Calculated properties

crystal  symmetry  case  method  remark  result
RbBO2  R-3c  -  r2SCAN  -  electron band mass 0.54 mₑ
titanium silicide (Ti13Si3)  Pmm2  -  r2SCAN  -  volume dependence of the magnetic moment, ∂ln m/∂ln V 5.29
lithium tantalum oxide (Li3TaO4)  C2/m  -  r2SCAN  -  vibrational free energy at 50 K 70 meV atom⁻¹; vibrational free energy at 100 K 69 meV atom⁻¹; vibrational free energy at 200 K 62 meV atom⁻¹; vibrational free energy at 298 K 48 meV atom⁻¹; vibrational free energy at 600 K -30 meV atom⁻¹; vibrational free energy at 1000 K -189 meV atom⁻¹
orthorhombic GeS2  Fdd2  S-on-Ge antisite, on the 16b lattice site at 0.12, 0.11, 0.27  r2SCAN+rVV10 with HSE06 band edges  further charges may be stable  charge-state transition level (0/2+) referenced to the VBM 1.27 eV; charge-state transition level (0/2+) under the CBM 2.26 eV; charge-state transition level (-/0) referenced to the VBM 2.19 eV; charge-state transition level (-/0) under the CBM 1.33 eV; charge-state transition level (2-/-) referenced to the VBM 2.48 eV; charge-state transition level (2-/-) under the CBM 1.04 eV
Sr4LaO(BO3)3  Cm  at 300 K  r2SCAN  -  wavenumber below which vibrational modes carry 90% of the heat current 186 cm^-1
cesium cobalt fluoride (Cs2CoF5)  P4/mmm  -  HSE06  -  formation energy per atom -2.65 eV atom⁻¹
MgPb3Sn2Se6  P3m1  -1% uniaxial strain along [11-20]  r2SCAN  -  cell parameter a 4.240 Å; c 21.06 Å; ρ 6.918 g/cc; average nearest-neighbor distance 2.972 Å; minimum first-shell distance around Se 2.819 Å; longest Se bond length in the first coordination shell 3.097 Å
C4H6N2OS  P212121  -  r2SCAN+rVV10  -  average QTAIM charge of C 0.38 e; average QTAIM charge of H 0.18 e; average QTAIM charge of O -1.34 e; average QTAIM charge of N -1.32 e; average QTAIM charge of S 1.39 e
scandium telluride (Sc2Te3)  Fddd  Sc vacancy migration, ion charge: 3, path: the easiest that leads in all three directions  r2SCAN+rVV10 on a learned potential's paths  -  E_m (3D) 1.79 eV
Al3Ga3P2Sb4  P3m1  -  r2SCAN  -  frequency of the lowest Γ-point optical mode (negative values denote imaginary frequencies) 33.03 cm^-1
Ru-Rh-Al compound Ru4RhAl5  P4/mmm  -  r2SCAN  -  reflectance trough wavelength 530 nm; reflectivity at the bottom of the spectral dip 31 %
chromium iron arsenide (CrFeAs2)  Pnnm  -  r2SCAN  -  plasma frequency 2.97 eV; r.m.s. Fermi speed 3.33 ×10⁵ m/s; ρ·λ 22.5 ×10⁻¹⁶ Ω m²; minimum plasma frequency 2.50 eV; maximum plasma frequency 3.19 eV; resistivity–mean free path product along the best axis 20.1 ×10⁻¹⁶ Ω m²
Ba-Rh-Pt-Bi compound Ba2RhPtBi4  Amm2  -  r2SCAN+rVV10  -  formation energy per atom -0.72 eV atom⁻¹
Y2Se3  Fddd  Y vacancy, site 16g at 0.12 0.12 0.38  r2SCAN+rVV10 with HSE06 band edges  further charges may be stable  full width at half maximum of the emission band at 300 K for electron capture at charge -2 0.35 eV
Y-Ni-Al compound Y3Ni7Al2  R-3m  -  r2SCAN  -  unscreened Drude plasma frequency ħω_p 3.54 eV; smallest principal Drude plasma energy ħω_p 2.74 eV; lowest-energy plasmon 13.65 eV; negative of the ratio of the real to the imaginary part of the permittivity at 633 nm 0.54; solar absorptance of an opaque sample 38 %; daylight transmission at 10 nm thickness 30 %
Sc-Pt-In compound ScPt2In  Cmcm  -  r2SCAN  -  Sc-3d N(E_F) per eV per Sc atom 0.51; Pt-5d N(E_F) per eV per Pt atom 0.19; In-5s N(E_F) per eV per In atom 0.094; In-5p N(E_F) per eV per In atom 0.45